First-principles data

We ran SevenNet-l3i5 (machine-learned potential) on Si2Ge2N4SO [No. 8] (1 + 1 superlattice) and found that its Debye temperature from elastic constants is 563.1 K.